non-crystalline (Ga₂O₃)₀.₃₃₃(SiO₂)₀.₄(WO₃)₀.₂₆₇
functional: r²SCAN+rVV10
remark: a learned potential made the glass
vibrational entropy at 300 K: 2.27 k_B per atom
zero-point energy: 82.5 meV/atom

AlC₃N₅ (space group Pnma)
functional: PET-MAD, harmonic, on a structure that the potential relaxed and DFT didn't
ratio of the lowest phonon gap's upper edge to its lower (1 if there is no gap) by a learned potential: 1.02
zero-point energy by a learned potential: 140.2 meV per atom
vibrational entropy at 298 K by a learned potential: 84.6 J/(mol K)